Simulation summary

| crystal | space group | functional | result |
|---|---|---|---|
| Ca3SiO5 | I4/mcm, no. 140 | r2SCAN | unit cell volume 437.4 Å³; number of atoms in the cell 36 |
| Ag2In2TeSe3 | C2, no. 5 | OFR2 | unit cell volume 459.8 Å³; number of formula units Z 2 |
| AgTaO3 | Pnma | PBEsol | unit cell volume 239.0 Å³; number of formula units Z 4; volume per atom 11.95 Å³ |
| Ge3Te2Se | Cm, no. 8 | r2SCAN+rVV10 | unit cell volume 308.5 Å³; number of formula units Z 2 |
| Sn2SeTe | R-3m, no. 166 | LDA | unit cell volume (hexagonal axes) 336.0 Å³; number of formula units Z 3; volume per atom 28.00 Å³ |
| Tl2LuYO4 | P2/m, no. 10 | HSE06+D3 | unit cell volume 261.0 Å³; number of atoms in the cell 16; volume per atom 16.31 Å³ |
| ZnHfF6 | R-3 | r2SCAN | unit cell volume (hexagonal axes) 349.0 Å³; number of atoms in the cell 24 |
| BaMn3Ni4O12 | Im-3, no. 204 | PBE+U | unit cell volume 418.4 Å³; number of formula units Z 2 |
| ScTiRu2 | P4/mmm, no. 123 | r2SCAN | unit cell volume (4 atoms) 61.00 Å³ |
| CuTiTaS4 | Imma | r2SCAN | unit cell volume 502.9 Å³; number of atoms in the cell 28 |
| ZnCdHgAsI3 | Pm, no. 6 | PET-OMAD-S (machine-learned potential) | unit cell volume 244.9 Å³; number of atoms in the cell 7 |
| Sc2TaNbO8 | Immm, no. 71 | PBEsol | unit cell volume (24 atoms) 282.4 Å³; volume per atom 11.77 Å³ |
| Th2O2NH | P-4m2, no. 115 | r2SCAN | unit cell volume (6 atoms) 87.90 Å³ |
| Sc6VO12 | R-3, no. 148 | r2SCAN | unit cell volume (hexagonal axes, Z = 3) 628.7 Å³; volume per atom 11.03 Å³ |
| rock-salt AgF | - | PET-MAD (a learned potential that was trained on r2SCAN), at its own relaxed structure and not DFT's | unit cell volume 119.4 Å³; number of formula units Z 4; volume per atom 14.92 Å³ |
| In4AlP5 | Imm2 | LDA | unit cell volume (20 atoms) 475.2 Å³ |
| CaNiO2 | R-3m | r2SCAN+U | unit cell volume (hexagonal axes, 12 atoms) 133.6 Å³; volume per atom 11.13 Å³ |
| cubic SiB6 | - | LDA | unit cell volume (Z = 1) 68.04 Å³ |
| VFeCoSi | F-43m | vdW-DF-cx | unit cell volume 175.9 Å³; number of formula units Z 4 |
| Pb2WO5 | C2/c, no. 15 | r2SCAN | unit cell volume 469.1 Å³; number of atoms in the cell 32 |
| GdYIr3Ga | R3m | r2SCAN | unit cell volume (hexagonal axes) 322.9 Å³; number of formula units Z 3; volume per atom 17.94 Å³ |
| DyGa3Te4 | P2/m, no. 10 | r2SCAN | unit cell volume (8 atoms) 256.8 Å³ |
| Li4Co3O7 | P1, no. 1 | r2SCAN+U | unit cell volume (Z = 1) 113.0 Å³; volume per atom 8.070 Å³ |
| Mg2Zn3Al | R-3m, no. 166 | HSE06 | unit cell volume (hexagonal axes) 311.6 Å³; number of atoms in the cell 18 |
| Rh4Pt2Al7 | R-3m, no. 166 | PBE | unit cell volume (hexagonal axes) 567.8 Å³; number of formula units Z 3; volume per atom 14.56 Å³ |
| Pd2GeSb | P-6m2 | PBEsol | unit cell volume (4 atoms) 73.52 Å³ |
| Li7N2Cl | P-3m1, no. 164 | r2SCANh | unit cell volume (10 atoms) 106.5 Å³ |
| Y2HfIrSi2 | P-4m2, no. 115 | PBEsol | unit cell volume (Z = 1) 117.9 Å³ |
| Rh8Au | I4/mmm, no. 139 | SevenNet-l3i5 (machine-learned potential) | unit cell volume (18 atoms) 263.2 Å³ |
| ZnMo2O4 | C2/c, no. 15 | r2SCAN+U | unit cell volume 704.5 Å³; number of atoms in the cell 56; volume per atom 12.58 Å³ |
| Ti4C5 | I4/m, no. 87 | HSE06 | unit cell volume (18 atoms) 198.4 Å³; volume per atom 11.02 Å³ |
| SbMnO3 | P6_3/mmc, no. 194 | SevenNet-l3i5 (machine-learned potential) | unit cell volume (Z = 2) 135.0 Å³; volume per atom 13.50 Å³ |